DFT results

Pd<sub>3</sub>NiZn<sub>2</sub> (space group P4/mmm) was studied in r2SCAN meta-GGA, where its unit cell volume equals 81.89 Å³ and its number of formula units Z equals 1.
Ti<sub>2</sub>SiO<sub>6</sub> (space group Cc) was studied in rigid-ion Morse (force field), where its unit cell volume equals 537.3 Å³ and its number of formula units Z equals 4.
Within r2SCAN meta-GGA, Y5Sn2Te5 (space group I4/mmm) is found to have a unit cell volume of 715.9 Å³ and a number of atoms in the cell of 24.
CsPdH<sub>3</sub> (space group P6<sub>3</sub>/mmc) was studied in DFT (PBEsol), where its unit cell volume (Z = 2) equals 175.6 Å³.
HfSi<sub>3</sub>C<sub>2</sub>Ge<sub>2</sub> (space group P3m1) was studied in rVV10, where its unit cell volume equals 124.6 Å³ and its number of atoms in the cell equals 8.
Within HSEsol, NaAgGa<sub>2</sub>Te<sub>4</sub> (space group I-4) is found to have a unit cell volume of 502.9 Å³, a number of atoms in the cell of 16 and a volume per atom of 31.43 Å³.
Within r2SCAN+rVV10, Rb<sub>2</sub>TlPo<sub>6</sub> (space group I4/mmm) is found to have a unit cell volume of 766.3 Å³ and a number of atoms in the cell of 18.
W<sub>2</sub>IrCo<sub>5</sub> (space group Amm2) was studied in DFT-LDA (remark: doubtful), where its unit cell volume (Z = 2) equals 184.1 Å³.
Within r2SCAN meta-GGA, Nb<sub>6</sub>C (space group P2<sub>1</sub>/m) is found to have a unit cell volume (Z = 4) of 456.7 Å³ and a volume per atom of 16.31 Å³.
Within PBE+D3(BJ), TaAlF5 (space group Immm) is found to have a unit cell volume of 189.6 Å³, a number of atoms in the cell of 14 and a volume per atom of 13.54 Å³.
CsMg<sub>3</sub>ZnBiAs<sub>2</sub> (space group Pmm2) was studied in PET-OMat-S (machine-learned potential), where its unit cell volume equals 234.0 Å³, its number of atoms in the cell equals 8 and its volume per atom equals 29.25 Å³.
InTaP₂O₈ (space group C2/m, monoclinic) was studied in r2SCAN meta-GGA, where its unit cell volume equals 376.7 Å³ and its number of formula units Z equals 2.
Ta<sub>3</sub>NbN<sub>4</sub>O<sub>4</sub> (space group Cm) was studied in DFT (PBEsol), where its unit cell volume (24 atoms) equals 322.1 Å³.
W<sub>3</sub>Mo<sub>3</sub>Co<sub>7</sub> (space group R3m) was studied in MACE-MPA-0 (machine-learned potential), where its unit cell volume (hexagonal axes) equals 490.6 Å³ and its number of atoms in the cell equals 39.
C<sub>4</sub>H<sub>4</sub>N<sub>8</sub>O<sub>2</sub> (space group P2<sub>1</sub>/c) was studied in r2SCAN+D4, where its unit cell volume equals 354.4 Å³ and its number of atoms in the cell equals 36.
Within r2SCAN meta-GGA, Tl<sub>3</sub>Pb (space group P6<sub>3</sub>/mmc) is found to have a unit cell volume of 244.0 Å³ and a number of formula units Z of 2.
Within r2SCAN meta-GGA, CaTiSe<sub>2</sub> (space group C2/m) is found to have a unit cell volume of 3399 Å³ and a number of formula units Z of 38.
Within r2SCAN meta-GGA, TbCuAs2 (space group P4/nmm) is found to have a unit cell volume of 149.7 Å³ and a number of atoms in the cell of 8.
Within DFT (PBEsol), MgGdGa (space group P-62m) is found to have a unit cell volume (Z = 3) of 201.1 Å³.
Mn2ZnGa (space group P4/mmm) was studied in r2SCAN meta-GGA, where its unit cell volume equals 56.92 Å³ and its number of formula units Z equals 1.
Within r2SCAN+rVV10, Mg<sub>4</sub>As<sub>2</sub>Te (space group R-3m) is found to have a unit cell volume (hexagonal axes) of 471.4 Å³ and a number of formula units Z of 3.
ZrNi<sub>2</sub>Si<sub>2</sub> (space group P4/nmm) was studied in r2SCAN meta-GGA, where its unit cell volume equals 135.0 Å³ and its number of formula units Z equals 2.
Pb4Ge2SeTe5 (space group P3m1) was studied in PET-OMat-S (machine-learned potential), where its unit cell volume (12 atoms) equals 387.0 Å³ and its volume per atom equals 32.25 Å³.
Sr3InN3 (space group P63/m) was studied in r2SCANh, where its unit cell volume (14 atoms) equals 284.6 Å³.
Within r2SCAN meta-GGA, ZrMnZn17 (space group R3m) is found to have a unit cell volume (hexagonal axes, 57 atoms) of 844.2 Å³.
ordered Zr<sub>2</sub>Ge<sub>0.5</sub>Si<sub>0.5</sub> (space group I422) was studied in r2SCAN+rVV10, where its unit cell volume equals 235.0 Å³ and its number of atoms in the cell equals 12.
Within r2SCAN meta-GGA, Li<sub>4</sub>H (space group R-3m) is found to have a unit cell volume (hexagonal axes) of 227.6 Å³ and a number of formula units Z of 3.
WNi<sub>2</sub> (space group I4/mmm) was studied in PET-OMat-S (machine-learned potential), where its unit cell volume equals 74.92 Å³ and its number of atoms in the cell equals 6.
hexagonal cadmium(II) selenide was studied in bond-order (force field), where its unit cell volume (Z = 2) equals 110.5 Å³.
BaZr<sub>2</sub>As<sub>2</sub> (space group I4/mmm) was studied in PET-MAD-S 1.6 (machine-learned potential), where its unit cell volume (10 atoms) equals 264.8 Å³.
Sr<sub>3</sub>Au<sub>2</sub>Al<sub>4</sub> (space group C2/m) was studied in r2SCAN meta-GGA, where its unit cell volume (18 atoms) equals 470.3 Å³.
Cr<sub>6</sub>GaGe (space group Pm-3) was studied in r2SCAN meta-GGA, where its unit cell volume (8 atoms) equals 104.8 Å³.